Simulation summary

With r2SCAN+rVV10, we obtain for TaV2Te6 [C2/m] (remark: metallic, and in good metals electrons carry most of the heat) a bulk over shear modulus of 1.78, a longitudinal sound speed of 2.75 km/s, a transverse sound speed of 1.56 km/s, a mean sound speed of 1.74 km/s, a Debye temperature of 171 K and a minimum lattice thermal conductivity of 0.36 W/(m K).
With r2SCAN+D3(BJ)-ATM, we obtain for CuZn2AlS4 [I-42m] a mean electronic relative permittivity of 5.729, a long-wavelength refractive index (mean over directions) of 2.393 and a birefringence (extraordinary less ordinary index) of -0.010.